Computed values

[DFT-PBE] BaBi2F8 (Imm2): crystallographic density D_x = 7.01 g/cm³, energy relative to competing phases = 71 meV atom⁻¹, E_coh per atom = 4.24 eV/atom
[DFT-r2SCAN] SmNi4Cd (F-43m): crystallographic density D_x = 9.57 g/cm³, energy relative to competing phases = -11 meV atom⁻¹, density of states at the Fermi energy = 0.47 per eV per atom